{"formula": "Ba2ZrTe4", "sg": "P21/m", "xc": "r2SCAN+rVV10", "electron density of states mass [m_e]": 1.0, "effective density of conduction states at 300 K [per cm³]": 2.5e+19, "distance to the next conduction band [eV]": 0.26, "hole mass [m_e]": 0.86, "hole density of states mass [m_e]": 1.8, "effective density of valence states at 300 K [per cm³]": 6e+19}
{"formula": "Fr2SnO3", "sg": "Cmcm, #63", "xc": "r²SCAN", "electron density of states mass [m_e]": 0.30, "effective density of conduction states at 300 K [per cm³]": 4.1e+18, "distance to the next conduction band [eV]": 1.96, "hole mass [m_e]": 6.5, "hole density of states mass [m_e]": 7.6, "effective density of valence states at 300 K [per cm³]": 5.2e+20}
{"formula": "Ni15O28", "sg": "P-1, #2", "xc": "r2SCAN+U", "electron density of states mass [m_e]": 2.1, "effective density of conduction states at 300 K [per cm³]": 7.6e+19, "distance to the next conduction band of its spin [eV]": 0.01, "distance to the conduction bottom of the other spin [eV]": 0.04, "hole mass [m_e]": 7.2, "hole density of states mass [m_e]": 3.9}
{"formula": "NaPb2ICl4", "sg": "C2/m, #12", "xc": "r2SCAN+rVV10", "electron density of states mass [m_e]": 0.70, "effective density of conduction states at 300 K [per cm³]": 1.5e+19, "distance to the next conduction band [eV]": 0.25, "hole mass [m_e]": 0.76, "hole density of states mass [m_e]": 0.84, "effective density of valence states at 300 K [per cm³]": 1.9e+19}